{"formula": "cristobalite-like germanium diselenide", "sg": "I-42d", "case": "point defect Sb_Ge", "xc": "r²SCAN+rVV10 with HSE06 band edges", "emission width at 300 K (electron capture at charge 0) [eV]": 0.36}
{"formula": "orthorhombic BaCaMgSbP", "sg": "Cmc21", "case": "point defect V_Sb", "xc": "r²SCAN+rVV10 with HSE06 band edges", "remark": "further charges may be stable", "emission width at 300 K (electron capture at charge +2) [eV]": 0.28}
{"formula": "Ba2ZnSi2O7", "sg": "C2/c", "case": "Al on Si's site", "xc": "r²SCAN with HSE06 band edges", "remark": "further charges may be stable", "emission width at 300 K (electron capture at charge 0) [eV]": 0.66}
{"formula": "monoclinic Sr2ScSbO6", "sg": "P21/c", "case": "point defect Sr_Sc", "xc": "r²SCAN with HSE06 band edges", "remark": "further charges may be stable", "emission width at 300 K (electron capture at charge 0) [eV]": 0.75}
{"formula": "orthorhombic BaMgO2 (barium magnesium oxide)", "sg": "Cmcm", "case": "point defect Cr_Mg", "xc": "r²SCAN with HSE06 band edges", "emission width at 300 K (hole capture at charge +1) [eV]": 0.78}
{"formula": "monoclinic silicon disulfide (SiS2)", "sg": "P21/c", "case": "point defect O_S, 4e (0.25, 0.14, 0.49)", "xc": "r²SCAN+rVV10 with HSE06 band edges", "emission width at 300 K (electron capture at charge +1) [eV]": 0.41}
{"formula": "cubic barium aluminum niobate (Ba2AlNbO6)", "sg": "Fm-3m", "case": "point defect N_O", "xc": "r²SCAN with HSE06 band edges", "emission width at 300 K (electron capture at charge 0) [eV]": 0.67}
{"formula": "monoclinic dibarium trisilicate (Ba2Si3O8)", "sg": "P21/c", "case": "point defect K_Ba, 4e (0.08, 0.23, 0.11)", "xc": "r²SCAN with HSE06 band edges", "remark": "further charges may be stable", "emission width at 300 K (electron capture at charge 0) [eV]": 0.76}
{"formula": "chalcopyrite zinc germanium phosphide", "sg": "I-42d", "case": "point defect Ge_i", "xc": "r²SCAN with HSE06 band edges", "emission width at 300 K (hole capture at charge +1) [eV]": 0.23}
{"formula": "AgCuAl2Te4", "sg": "I-42m", "case": "Si on Al's site", "xc": "r²SCAN+rVV10 with HSE06 band edges", "emission width at 300 K (hole capture at charge 0) [eV]": 0.26}
{"formula": "SbO2F", "sg": "Cc", "case": "Mo on Sb's site", "xc": "r²SCAN with HSE06 band edges", "remark": "further charges may be stable", "emission width at 300 K (hole capture at charge 0) [eV]": 0.71}
{"formula": "Zn3BeS4", "sg": "I-42m", "case": "Er on Zn's site, site 2a at 0 0 0", "xc": "r²SCAN with HSE06 band edges", "emission width at 300 K (hole capture at charge 0) [eV]": 0.30}
{"formula": "ZnTi(BO3)2", "sg": "P21/c", "case": "Al on Ti's site", "xc": "r²SCAN with HSE06 band edges", "remark": "further charges may be stable", "emission width at 300 K (electron capture at charge 0) [eV]": 0.78}
{"formula": "polar orthorhombic zirconia", "case": "point defect N_O, 4a (0.13, 0.43, 0.36)", "xc": "HSE06", "remark": "further charges may be stable", "emission width at 300 K (electron capture at charge 0) [eV]": 0.68}
{"formula": "orthorhombic SrNb2O4 (strontium niobium oxide)", "sg": "Pbcm", "case": "point defect V_O, 4d site at (0.49, 0.65, 0.25)", "xc": "r²SCAN with HSE06 band edges", "emission width at 300 K (hole capture at charge -1) [eV]": 0.32}
{"formula": "triclinic ordered Hf0.75Zr0.25O2", "sg": "P-1", "case": "point defect Al_Hf, Wyckoff position 2i (0.22, 0.21, 0.98)", "xc": "r²SCAN with HSE06 band edges", "emission width at 300 K (electron capture at charge 0) [eV]": 0.68}